Cu5In in P-62m; DFT-r2SCAN; unit cell volume 78.16 Å³; number of atoms in the cell 6